Calculated properties

SiNH glass (atomic ratio Si:N:H = 40:55:5, 2.577 g/cm3) by r²SCAN+rVV10 (remark: a learned potential made the glass; the glass is under strong stress) => pressure -10.2 GPa
C-B-Si glass (42 at.% B and 10 at.% Si, balance C, 2.847 g/cm3) by r²SCAN+rVV10 (remark: a learned potential made the glass; the glass is under strong stress) => pressure 12.2 GPa